Simulation summary

At the DFT-r2SCAN level, Ni$_{2}$Rh$_{3}$ [C2/m] shows a net magnetic moment of 3.38 μB per formula unit.
At the PBEsol+SOC level, CrAuTe$_{4}$ [P2/m] (remark: not the ground state) shows a net magnetic moment of 2.93 μB per formula unit.
At the DFT-r2SCAN level, Mg3B2N4 [Ccce] shows a total magnetic moment of 0.00 μB/formula unit.
According to DFT-r2SCAN, Li$_{12}$Pa$_{3}$MoSe$_{16}$ [P1] (remark: the magnetic order is undecided) has a total magnetic moment per formula unit of 1.00 μB.
At the DFT-HSE06 level, MnAu$_{2}$ [Immm] (remark: another spin order may be lower) shows a total magnetic moment per formula unit of 4.38 μB.
According to HSEsol, Zn$_{2}$AuInTe$_{4}$ [I$\bar{4}$2m] has a total magnetic moment of 0.00 μB/formula unit.
At the DFT-r2SCAN level, MgNi$_{2}$Au$_{13}$CdIn [P3] shows a net moment of 0.00 μB/formula unit.
At the DFT-PBEsol level, YOs3B2 [P6/mmm] shows a magnetic moment of 0.00 μB/formula unit.
According to r2SCAN+rVV10, Bi$_{2}$WO$_{7}$ [Pca2$_{1}$] has a net moment of 0.00 μB per formula unit.
According to r2SCAN+U, KFeMo$_{2}$O$_{8}$ [P$\bar{3}$m1] (remark: the magnetic order is undecided) has a total magnetic moment of 5.00 μB per formula unit.
According to DFT-PBE, FeBi [Cmcm] (remark: not the ground state) has a net magnetic moment per formula unit of 0.00 μB.
At the r2SCAN+rVV10 level, SrCaAs [I4/mmm] shows a total spin moment of 0.00 μB/formula unit.
At the r2SCAN+rVV10 level, Ni$_{2}$HfSe$_{3}$ [P2$_{1}$/m] shows a net magnetic moment of 0.00 μB per formula unit.
According to DFT-PBE, K$_{2}$Hf$_{2}$O$_{5}$ [Fddd] has a total spin moment per formula unit of 0.00 μB.
At the r2SCAN+rVV10 level, LaGd$_{3}$O$_{4}$Br$_{4}$ [Amm2] shows a net magnetic moment per formula unit of 0.00 μB.
At the r2SCAN+rVV10 level, ZnSi2Bi2 [P3] shows a net magnetic moment of 0.00 μB/formula unit.